* CoPtTeO6 [P42nm, No. 102]: r2SCAN+U V_zz at the Co nucleus -11.4 ×10²¹ V/m², (V_xx − V_yy)/V_zz at the Co site 0.13, magnitude of the Co quadrupole coupling constant 116 MHz, highest Co NQR frequency 24.8 MHz, V_zz at the Te nucleus 2.27 ×10²¹ V/m², (V_xx − V_yy)/V_zz at the Te site 0.63
* LiPd4O5 [P2/m]: r2SCAN meta-GGA cell volume per atom 12 Å³/atom
* 2H-cadmium diiodide: rev-vdW-DF2 lowest optical phonon frequency at Γ (imaginary shown as negative) 55.46 cm⁻¹, direction-averaged lattice contribution to the thermal conductivity at 300 K 0.878 W m⁻¹ K⁻¹, 300 K lattice thermal conductivity (LTC) transverse to the c axis 1.101 W m⁻¹ K⁻¹, c-axis lattice thermal conductivity at 300 K 0.431 W m⁻¹ K⁻¹, isotopically pure lattice thermal conductivity κ_pure at 300 K, averaged over x, y and z 0.879 W m⁻¹ K⁻¹
* ordered AlP0.8Sb0.2 [I-4, No. 82]: HISS computed band gap 2.3 eV
* CaBi2O4 [Fdd2, No. 43]: r2SCAN meta-GGA magnitude of the Bi quadrupole coupling constant 204 MHz, highest Bi NQR frequency 32.8 MHz
* La2CoRh3As4 [P-4m2, No. 115]: r2SCAN meta-GGA average Bader volume of La 20.8 Å3, average Bader volume of Co 13.9 Å3, average Bader volume of Rh 18.4 Å3, average Bader volume of As 18.4 Å3
* Mn4Fe8AlB4 [P-4m2, No. 115]: r2SCAN meta-GGA K_0 179 GPa
* spinel cobalt gallate, temperature: 300, mass of: Ga, mass: 52.0: Boltzmann equation in r2SCAN+U, with Ga's mass set to 52 (remark: without scattering by spins) κ_l,avg (300 K, BTE, r2SCAN+U, mass of one element modified) 24.68 W m⁻¹ K⁻¹, largest eigenvalue of the κ_l tensor at 300 K (Peierls–Boltzmann equation, r2SCAN+U, mass of one species rescaled) 24.68 W m⁻¹ K⁻¹, lattice thermal conductivity along the least conductive direction at 300 K (BTE, r2SCAN+U, atomic mass of one element modified) 24.68 W m⁻¹ K⁻¹, max/min anisotropy of κ_lat at 300 K from the r2SCAN+U phonon BTE with mass substitution on one element 1.00, isotopically pure κ_lat at 300 K (orientational average, phonon BTE, r²SCAN+U, mass substitution on one element) 24.79 W m⁻¹ K⁻¹, r²SCAN+U phonon BTE thermal conductivity in the a direction at 300 K with a modified mass for one atomic species 24.68 W m⁻¹ K⁻¹
* FeCr2TiO6 [P1]: r2SCAN+U convex hull distance ΔE_hull 48 meV/atom, crystallographic density D_x 4.98 g/cc
* CuZn2AlSe4 (110) [I-42m, No. 121], outermost layer Zn2Se2, subsurface CuAlSe2, from the bulk band edges: r2SCAN meta-GGA valence band maximum below the vacuum level 5.5 eV
* LaPt4CuGa2 [R-3m, No. 166]: r2SCAN meta-GGA shortest Pt–Cu bond length 2.53 Å, shortest Pt–Ga bond length 2.54 Å, shortest La–Pt bond length 3.12 Å
* CaAgCuF6 [P-31c, No. 163]: r2SCAN meta-GGA conduction-band density-of-states effective mass 6.9 m_0, effective conduction band density of states (300 K) 4.6e+20 per cm³, separation between the lowest conduction band and the next one of the same spin 0.18 eV, effective mass of a hole (m*_h) 3.8 m_0, m*_DOS,h 5.2 m_0, effective density of states for holes at T = 300 K 3e+20 per cm³